With DFT (r2SCAN), we obtain for Cr3Ga2Mo3 (space group No. 25) an energy above the ground-state hull of 115 meV/atom, an atomisation energy per atom of 4.14 eV/atom, a density of states at the Fermi level of 0.47 per eV per atom, a γ_bare of 8.80 mJ/(mol K²) and a ρ of 8.56 g/cm^3. Calculations on TaTiW2 (space group No. 6) with PBEsol+DMFT yield a γ of 10.632 mJ/(mol K²). Calculations on MgZn2-type ScTc2 with r²SCAN, harmonic, at constant volume yield a molar heat capacity at constant volume at 298 K (harmonic, r²SCAN) of 70.2 J/(mol K). With r²SCAN+rVV10, quasi-harmonic to first order, at constant pressure, with the electrons' part, if any, we obtain for CdIn4Sb4S (space group R3m) a constant-pressure heat capacity C_p at 300 K computed with the r2SCAN functional of 241 J/(mol K). Calculations on Dy3GaNiSe7 (space group No. 173) with DFT (r2SCAN) yield a constant-volume heat capacity (Cv, 50 K) of 118 J/(mol K), a constant-volume heat capacity (Cv, 100 K) of 218 J/(mol K), a constant-volume heat capacity (Cv, 200 K) of 274 J/(mol K), a constant-volume heat capacity (Cv, 298 K) of 287 J/(mol K), a constant-volume heat capacity (Cv, 600 K) of 296 J/(mol K) and a constant-volume heat capacity (Cv, 1000 K) of 299 J/(mol K). With DFT (r2SCAN), we obtain for O6RuTe2 (space group No. 14) a constant-volume heat capacity (Cv, 50 K) of 37.8 J/(mol K), a constant-volume heat capacity (Cv, 100 K) of 77.4 J/(mol K), a constant-volume heat capacity (Cv, 200 K) of 135.0 J/(mol K), a constant-volume heat capacity (Cv, 298 K) of 169.2 J/(mol K), a constant-volume heat capacity (Cv, 600 K) of 207.0 J/(mol K) and a constant-volume heat capacity (Cv, 1000 K) of 217.8 J/(mol K). With PET-OMAD-S (machine-learned potential), we obtain for Ba2O6ScTi (space group No. 225) a lowest optical phonon frequency at Γ (imaginary shown as negative) of 114.7 1/cm, an average linear thermal expansion coefficient at 300 K of 9.110 ×10⁻⁶ K⁻¹, a heat-capacity-weighted average of the mode Grüneisen parameters at 300 K of 1.494, a heat capacity at constant pressure (300 K) of 214.9 J/(mol K) and an entropy at 298.15 K of 240.1 J/(mol K). Calculations on Cu2GdO4 (space group No. 15) with DFT (r2SCAN) yield a S_vib(50 K) of 7.7 J/(mol K), a S_vib(100 K) of 32.9 J/(mol K), a S_vib(200 K) of 88.9 J/(mol K), a S_vib(298 K) of 137.9 J/(mol K), a S_vib(600 K) of 244.3 J/(mol K) and a S_vib(1000 K) of 329.7 J/(mol K). With DFT (r2SCAN), we obtain for CrNi9V2 (space group No. 123) an energy above the ground-state hull of 28 meV/atom, an atomisation energy per atom of 4.68 eV/atom, a density of states at the Fermi level of 0.49 per eV per atom, a γ_bare of 13.9 mJ/(mol K²) and a ρ of 8.59 g/cm^3. With PBEsol+DMFT, we obtain for AlHfPd2Sr (space group No. 119) a γ of 12.395 mJ/(mol K²). Calculations on Hf3SnTi2 (space group No. 65) with DFT (r2SCAN) yield an energy above the ground-state hull of 50 meV/atom, an atomisation energy per atom of 5.46 eV/atom, a density of states at the Fermi level of 0.54 per eV per atom, a γ_bare of 7.62 mJ/(mol K²), a ρ of 10.13 g/cm^3 and a DFT+SOC formation energy of -0.176 eV/atom. Calculations on NS5Y6 (space group No. 12) with DFT (r2SCAN) yield an energy above the ground-state hull of 30 meV/atom, an atomisation energy per atom of 5.87 eV/atom, a density of states at the Fermi level of 0.35 per eV per atom, a γ_bare of 10.0 mJ/(mol K²) and a ρ of 4.88 g/cm^3. Calculations on IrRhZr (space group No. 194) with DFT (r2SCAN) yield an energy above the ground-state hull of 57 meV/atom, an atomisation energy per atom of 6.88 eV/atom, a density of states at the Fermi level of 0.63 per eV per atom, a γ_bare of 4.47 mJ/(mol K²), a ρ of 13.29 g/cm^3 and a DFT+SOC formation energy of -0.785 eV/atom. Calculations on B6Ta3Ti2 (space group No. 65) with DFT (r2SCAN) yield an energy above the ground-state hull of 64 meV/atom, an atomisation energy per atom of 7.30 eV/atom, a density of states at the Fermi level of 0.21 per eV per atom, a γ_bare of 5.4 mJ/(mol K²), a ρ of 10.24 g/cm^3 and a DFT+SOC formation energy of -0.899 eV/atom. Calculations on Co2Ni5Sn (space group No. 139) (at 2.5 GPa) with PBEsol+DMFT yield a γ of 129.60 mJ/(mol K²). Calculations on Na3OPS3 (space group No. 36) with DFT (r2SCAN) yield a S_vib(50 K) of 24.0 J/(mol K), a S_vib(100 K) of 76.0 J/(mol K), a S_vib(200 K) of 164.0 J/(mol K), a S_vib(298 K) of 228.0 J/(mol K), a S_vib(600 K) of 354.4 J/(mol K) and a S_vib(1000 K) of 453.6 J/(mol K).